Formula	Space group	Theory	Remark	Mixing energy relative to HfNiGa and ZrNiGa in the P-62m structure [meV atom⁻¹]
HfZr2Ni3Ga3	Amm2	MS-B86bl	doubtful: it includes the strain energy of another functional's geometry	0.656